crystal	symmetry	method	volume of the conventional unit cell [Å³]	number of atoms in the cell
CuZnO2	P-4m2	PBE	48.44	4